Crystal  Space group  Theory  Result
pyrochlore Lu2Ti2O7  Fd-3m  HSE06  unit-cell volume 997.9 Å³; number of formula units Z 8
rhombohedral In6GaN7 (indium gallium nitride)  R3  GFN1-xTB (tight binding)  unit-cell volume (hexagonal axes) 698.2 Å³; number of formula units Z 3